When Co3Sr3O8 (P-3m1) is calculated with r²SCAN+U, the magnetisation is 0.43 T.
When MnV2O4 (Fd-3m) is calculated with DFT-r2SCAN (remark: the magnetic order is undecided), the magnetisation is 0.46 T. In the lab, MnV2O4 (Fd-3m) shows a saturation moment per atom of 0.293 μB (spinel, 4 K).
We ran DFT-r2SCAN on FeCr2Se4 (C2/m) (remark: the magnetic order is undecided) and found that its magnetisation is 0.00 T and its lead of parallel spins over the best other order is -16 meV per magnetic atom.
We ran r²SCAN+U on NiNa4OF4 (Pmmn) and found that its magnetisation is 0.00 T and its lead of parallel spins over the best other order is -31 meV per magnetic atom.
When PdUAs (P6_3/mmc) is calculated with DFT-r2SCAN, the magnetisation is 0.55 T and the size of the spin polarisation at Fermi level is 95 %.
We ran DFT-r2SCAN on NiB2 (P6/mmm) and found that its magnetisation is 0.58 T and its lead of parallel spins over the best other order is 38.8 meV per magnetic atom.
When Fe2O3 (Pmn21) is calculated with r²SCAN+U, the magnetisation is 0.00 T and the lead of parallel spins over the best other order is -184 meV per magnetic atom. Measurements on Fe2O3 (γ, cubic spinel structure, Fd-3m) find a saturation magnetisation of 0.503 T (powder).
When VCuAgF8 (P-1) is calculated with r²SCAN+U, the magnetisation is 0.00 T.
When CoLaSrO4 (P-1) is calculated with r²SCAN+U, the magnetisation is 0.00 T and the lead of parallel spins over the best other order is -240 meV per magnetic atom.
We ran r²SCAN+U on CoNiAc2O6 (R-3) and found that its magnetisation is 0.29 T and its lead of parallel spins over the best other order is 59 meV per magnetic atom.
We ran r²SCAN+U on MnCuF4 (P2/c) and found that its magnetisation is 0.65 T and its lead of parallel spins over the best other order is -49 meV per magnetic atom.
When Fe3VO6 (Ima2) is calculated with r²SCAN+U, the magnetisation is 0.00 T and the lead of parallel spins over the best other order is -203 meV per magnetic atom.
When FeCoSiO4 (Imma) is calculated with r²SCAN+U, the magnetisation is 0.00 T and the lead of parallel spins over the best other order is -5 meV per magnetic atom.
We ran DFT-r2SCAN on uranium oxyselenide (P4/nmm) and found that its magnetisation is 0.43 T, its size of the spin polarisation at Fermi level is 100 % and its lead of parallel spins over the best other order is 5.9 meV per magnetic atom.
We ran r²SCAN+U on CuVF6 (P21/c) and found that its magnetisation is 0.00 T and its lead of parallel spins over the best other order is -43 meV per magnetic atom.
We ran r²SCAN+U on OsFeO4 (P2/c) and found that its magnetisation is 0.37 T.